Hf1 O4 Zr1 (P4̄m2), point defect Hᵢ, in the growth regime where the defect forms most readily by r²SCAN with HSE06 band edges => defect formation energy ΔHD,q (q = +1, EF = EV) -1.70 eV, defect formation energy ΔHD,q (q = -1, EF = EV) 6.21 eV
Al1 Cd1 Sb1 Te1 (R3m), point defect Te_Sb, in the growth regime where the defect forms most readily by r²SCAN+rVV10 with HSE06 band edges => defect formation energy ΔHD,q (q = +1, EF = EV) -0.46 eV, defect formation energy ΔHD,q (q = 0, EF = EV) 1.31 eV, defect formation energy ΔHD,q (q = -1, EF = EV) 3.19 eV
CdP4 (P21/c), As on P's site, site 4e at 0.26 0.21 0.75, in the growth that favours it most by r²SCAN with HSE06 band edges => defect formation energy ΔHD,q (q = 0, EF = EV) 0.13 eV
Li2Pt(IO3)6 (P3), Cl on O's site, site 3d at 0.22 0.12 0.22, in equilibrium with the phases into which the crystal would decompose by r²SCAN with HSE06 band edges (remark: further charges may be stable) => defect formation energy ΔHD,q (q = +1, EF = EV) 0.38 eV
4H-SiC, point defect S_C, 2b site at fractional coordinates 1/3, 2/3, 0.44, optimal growth conditions for forming this defect by r²SCAN with HSE06 band edges => defect formation energy ΔHD,q (q = +2, EF = EV) -0.68 eV
Sr3P14 (P21/c), interstitial H, in the growth that favours it most by r²SCAN with HSE06 band edges => defect formation energy ΔHD,q (q = +1, EF = EV) -0.05 eV, defect formation energy ΔHD,q (q = -1, EF = EV) 3.34 eV
high-temperature clinoenstatite (MgSiO3) (C2/c), P on Si's site, in the growth that favours it most by r²SCAN with HSE06 band edges => defect formation energy ΔHD,q (q = +1, EF = EV) -2.92 eV, defect formation energy ΔHD,q (q = 0, EF = EV) 2.81 eV, defect formation energy ΔHD,q (q = -1, EF = EV) 7.12 eV
Li4 Nb3 O12 Ta1 (R3), point defect Hᵢ, in the growth regime where the defect forms most readily by r²SCAN with HSE06 band edges => defect formation energy ΔHD,q (q = +1, EF = EV) -2.62 eV, defect formation energy ΔHD,q (q = -1, EF = EV) 6.25 eV
As1 Au1 O4 (C2/c), point defect Hᵢ, in equilibrium with the competing phases the host would decompose into by r²SCAN with HSE06 band edges => defect formation energy ΔHD,q (q = +1, EF = EV) -0.90 eV, defect formation energy ΔHD,q (q = 0, EF = EV) 1.02 eV, defect formation energy ΔHD,q (q = -1, EF = EV) 4.44 eV
As4 Ge1 Hg2 Si1 (I4̄), point defect V_Si, in the growth regime where the defect forms most readily by r²SCAN+rVV10 with HSE06 band edges => defect formation energy ΔHD,q (q = +2, EF = EV) 1.47 eV, defect formation energy ΔHD,q (q = 0, EF = EV) 1.04 eV, defect formation energy ΔHD,q (q = -1, EF = EV) 1.39 eV, defect formation energy ΔHD,q (q = -2, EF = EV) 1.89 eV
rock-salt BaSe (Fm-3m), interstitial H, in the growth that favours it most by r²SCAN+rVV10 with HSE06 band edges => defect formation energy ΔHD,q (q = +1, EF = EV) 0.31 eV, defect formation energy ΔHD,q (q = -1, EF = EV) 3.62 eV
Ca3Cu2Zn2As4 (P-3m1), C on As's site, site 2d at 1/3 2/3 0.39, in the growth that favours it most by r²SCAN with HSE06 band edges => defect formation energy ΔHD,q (q = 0, EF = EV) 2.20 eV, defect formation energy ΔHD,q (q = -1, EF = EV) 2.21 eV
Hg1 Se3 Zn2 (Cc), point defect Zn_Hg, in the growth regime where the defect forms most readily by r²SCAN+rVV10 with HSE06 band edges => defect formation energy ΔHD,q (q = 0, EF = EV) 0.00 eV
Al7 N8 Y1 (Cm), point defect Y_Al, under growth conditions most conducive to the defect, on the 2a site at (0.1, 0, 0.67) by r²SCAN with HSE06 band edges => defect formation energy ΔHD,q (q = 0, EF = EV) 1.09 eV, defect formation energy ΔHD,q (q = -1, EF = EV) 5.99 eV
Zn₂SiO₄-III, point defect F_O, Wyckoff position 8d at (0.16, 0.55, 0.8), chemical potential limit that minimizes the defect formation energy by r²SCAN with HSE06 band edges (remark: further charges may be stable) => defect formation energy ΔHD,q (q = +1, EF = EV) -2.38 eV, defect formation energy ΔHD,q (q = -1, EF = EV) 6.61 eV
alpha-SnO (P4/nmm), Nd on Sn's site, in the growth that favours it most by r²SCAN+rVV10 with HSE06 band edges (remark: further charges may be stable) => defect formation energy ΔHD,q (q = +1, EF = EV) 1.71 eV, defect formation energy ΔHD,q (q = 0, EF = EV) 1.97 eV